DFT results

## TaSeS in P2/m, No. 10
rVV10 results
remark: without LO-TO splitting
maximum zone-center phonon frequency (no LO-TO splitting): 334 cm^-1

## chalcopyrite CuGaTe2, N-on-Te substitution (N_Te), defect formation energy minimized over growth conditions
r2SCAN+rVV10 with HSE06 band edges results
E_form (EF at midgap): 2.00 eV